crystal & case & theory & remark & pairing energy for Fermi energy at mid-gap (positive means attraction) [eV] \\
\hline
monoclinic HfO2 & N_i–S_O & HSE06 & S_O–N_i(+1) can rearrange into a lower defect; S_O–N_i can rearrange into a lower defect; N_i can rearrange into a lower defect; a level of S_O–N_i may be missing & 0.56 \\